r²SCAN gives orthorhombic Ga2Mo (Cmcm, orthorhombic) a cell volume V (Z = 4) of 181.1 Å³.

PBEsol predicts that tetragonal CrCuFeNi (P4mm, tetragonal) has a cell volume V (Z = 1) of 44.04 Å³.

r²SCAN gives CaPd2Au4 (I4/mmm) a cell volume V of 259.4 Å³, a number of atoms in the cell of 14 and a volume per atom of 18.53 Å³.

AM05 gives monoclinic HfNi2Si8Ti (P2/m, monoclinic) a cell volume V of 177.4 Å³ and a number of formula units Z of 1.

MACE-MPA-0 (machine-learned potential) gives orthorhombic Co4DyTi4Y (Cmmm, orthorhombic) a cell volume V (Z = 2) of 342.6 Å³.

r2SCAN+rVV10 predicts that ZrI2 (P-1) has a cell volume V (Z = 6) of 620.5 Å³.

r2SCAN+rVV10 predicts that tetragonal LaSbSiZn (P4/nmm, tetragonal) has a cell volume V of 185.4 Å³, a number of formula units Z of 2 and a volume per atom of 23.17 Å³.

PET-MAD-S 1.6 (machine-learned potential) predicts that hexagonal C2Hf3S2Ti (P-6m2, hexagonal) has a cell volume V (16 atoms) of 229.1 Å³ and a volume per atom of 14.32 Å³.

HISS predicts that rhombohedral Br6CsIn2La (R3, rhombohedral) has a cell volume V (hexagonal axes) of 1315 Å³ and a number of atoms in the cell of 30.

MS-PBEl predicts that orthorhombic AgAu4Ga (Cmmm, orthorhombic) has a cell volume V of 201.3 Å³ and a number of formula units Z of 2.

r2SCAN+D3(BJ) predicts that sulvanite-type Cu3Se4Ta (P-43m, cubic) has a cell volume V of 176.1 Å³, a number of atoms in the cell of 8 and a volume per atom of 22.01 Å³.

SevenNet-0+D3(BJ) (machine-learned potential) gives CsLi2Cl3 (Immm) (remark: doubtful: it relaxed to a cell whose proportions differ from the given one's by over 8%) a cell volume V of 285.6 Å³ and a number of atoms in the cell of 12.

PET-MAD-S 1.6 (machine-learned potential) gives TiP-type AsZr a cell volume V of 164.5 Å³ and a number of formula units Z of 4.

PET-MAD-S 1.6+D3(BJ) (machine-learned potential) gives orthorhombic HILi2O (Pnma, orthorhombic) (remark: doubtful: it relaxed to a cell whose proportions differ from the given one's by over 8%) a cell volume V (20 atoms) of 365.2 Å³.

PBE gives PbSnTe2 (R-3m) a cell volume V (hexagonal axes, 12 atoms) of 407.2 Å³.

rev-vdW-DF2 predicts that trigonal Bi2S5Sn2 (P-3m1, trigonal) has a cell volume V (Z = 1) of 229.5 Å³ and a volume per atom of 25.50 Å³.

r²SCAN gives tetragonal H2Pd2RhSc (I4/mmm, tetragonal) a cell volume V (Z = 2) of 134.4 Å³.

BLYP predicts that cubic KLaO6Ti2 (Fm-3m, cubic) has a cell volume V (Z = 4) of 501.7 Å³.

r2SCAN+rVV10 gives cubic CoMnNiZn (F-43m, cubic) a cell volume V of 185.1 Å³, a number of formula units Z of 4 and a volume per atom of 11.57 Å³.

PBE predicts that rhombohedral ordered EuSe0.5S0.5 (R-3m, rhombohedral) has a cell volume V (hexagonal axes) of 320.6 Å³ and a number of atoms in the cell of 12.

PBEsol predicts that monoclinic CoNb (P2/m, monoclinic) has a cell volume V (6 atoms) of 81.61 Å³ and a volume per atom of 13.60 Å³.

PET-OMat-S (machine-learned potential) gives tetragonal CoPtZr4 (I422, tetragonal) a cell volume V of 233.8 Å³ and a number of atoms in the cell of 12.

r2SCAN+U predicts that monoclinic MgMn2O4 (Pm, monoclinic) has a cell volume V of 73.99 Å³ and a number of formula units Z of 1.

PET-MAD-S 1.6 (machine-learned potential) predicts that hexagonal AuBaGe (P6_3/mmc, hexagonal) has a cell volume V (6 atoms) of 168.0 Å³.

r2SCAN+rVV10 gives hexagonal AsNb2Se (P-6m2, hexagonal) a cell volume V (Z = 1) of 70.32 Å³.

PBEsol gives tetragonal HgMgSe2 (I-42d, tetragonal) a cell volume V of 440.0 Å³ and a number of formula units Z of 4.

PET-OMat-S (machine-learned potential) gives Hf5Pd2 (I4/mmm) a cell volume V (Z = 2) of 284.4 Å³.

OFR2 gives hexagonal Mg3Ni4Sr2Zn3 (P6/mmm, hexagonal) a cell volume V of 216.6 Å³, a number of formula units Z of 1 and a volume per atom of 18.05 Å³.

r2SCAN+rVV10 predicts that Ni4NbV3 (I4/mmm) has a cell volume V of 193.9 Å³ and a number of atoms in the cell of 16.

r²SCAN predicts that tetragonal CsF7Sc2 (P4/mmm, tetragonal) has a cell volume V (10 atoms) of 176.5 Å³.

MACE-MPA-0 (machine-learned potential) gives tetragonal Cs2FeH4 (I4/mmm, tetragonal) a cell volume V of 345.8 Å³ and a number of atoms in the cell of 14.

r²SCAN predicts that K4MgU3N8 (R-3m) has a cell volume V (hexagonal axes, 48 atoms) of 783.8 Å³ and a volume per atom of 16.33 Å³.